DFT results

Within DFT (r2SCAN), orthorhombic Pt₅Au in No. 65 is found to have a volume of the conventional unit cell (12 atoms) of 187.5 Å³ and a volume per atom of 15.63 Å³.
Within SevenNet-l3i5 (machine-learned potential), orthorhombic Al₂PAs in No. 46 is found to have a unit cell volume of 704.4 Å³ and a number of formula units Z of 8.
CdSiN2 in I-42d was studied in DFT (r2SCAN), where its volume of the unit cell equals 188.2 Å³ and its number of atoms in the cell equals 16.
monoclinic Mg₂SiTeSe₃ in No. 8 was studied in DFT-PBEsol, where its cell volume V (14 atoms) equals 394.3 Å³ and its volume per atom equals 28.16 Å³.
Within DFT (r2SCAN), monoclinic Cd₄Zn₂SeS₃Te₂ in No. 5 is found to have a volume of the conventional unit cell of 642.0 Å³ and a number of atoms in the cell of 24.
trigonal TlGa₄AlP₆ in No. 156 was studied in hybrid DFT (HSE06), where its conventional cell volume (Z = 1) equals 257.5 Å³.
Within DFT-PBEsol, orthorhombic Cu₂MnSiSe₄ in No. 42 is found to have a unit cell volume (32 atoms) of 671.6 Å³.
BaSn3I8 in R-3m was studied in r2SCAN+rVV10, where its volume of the unit cell (hexagonal axes) equals 1551 Å³, its number of formula units Z equals 3 and its volume per atom equals 43.08 Å³.
Within DFT (r2SCAN), cubic Ni₂AlO₄ in No. 227 is found to have a cell volume (Z = 8) of 529.8 Å³.
Within HSEsol, tetragonal MnCo₂Tl₃ in No. 123 (remark: doubtful) is found to have a cell volume V of 118.1 Å³, a number of atoms in the cell of 6 and a volume per atom of 19.69 Å³.
Within DFT-PBEsol, Ta4V2FeCo in P4/mmm is found to have a unit cell volume of 231.8 Å³ and a number of formula units Z of 2.
Within DFT (r2SCAN), monoclinic La₂Pd₄PtAu₃Ag₂ in No. 6 is found to have a volume of the unit cell of 230.1 Å³ and a number of formula units Z of 1.